First-principles data

With DFT-r2SCAN, we obtain for Mo₂La₃N₆ (No. 139) a unit cell volume of 320.1 Å³ and a number of formula units Z of 2.
Calculations on Ga₂SrAsPO₇ (No. 146) with SevenNet-0+D3(BJ) (machine-learned potential) yield a unit cell volume (hexagonal axes) of 573.3 Å³ and a number of formula units Z of 3.
With r2SCAN+D3(BJ), we obtain for Sn₃S₅Se (No. 157) a unit cell volume of 212.4 Å³ and a number of atoms in the cell of 9.
With DFT-r2SCAN, we obtain for In₂CuLiTe₄ (No. 82) a unit cell volume (Z = 2) of 507.0 Å³.